Calculated properties

formula; space group; functional; result
trigonal AlIn2P2Sb; No. 156; PET-OMat-S (machine-learned potential); "unit cell volume 164.6 Å³; number of atoms in the cell 6"
Zr5W; Cm; DFT (r2SCAN); "cell volume 262.8 Å³; number of atoms in the cell 12; volume per atom 21.90 Å³"
Hf2Au3Cu; P4mm; PET-MAD-S 1.6 (machine-learned potential); unit cell volume (Z = 1) 106.0 Å³
double perovskite AlLiK2H6; -; SevenNet-l3i5 (machine-learned potential); "cell volume 481.6 Å³; number of formula units Z 4"
cuprite (copper(I) oxide); -; optB88-vdW; "unit cell volume 79.62 Å³; number of atoms in the cell 6"
anatase titania; No. 141; DFT-LDA; "unit cell volume (12 atoms) 133.0 Å³; volume per atom 11.09 Å³"
orthorhombic Ta2PdO7; No. 62; r²SCAN+rVV10; "conventional cell volume 458.4 Å³; number of atoms in the cell 40; volume per atom 11.46 Å³"
thortveitite-type cadmium pyrovanadate; -; DFT (PBEsol); "cell volume V (22 atoms) 306.8 Å³; volume per atom 13.95 Å³"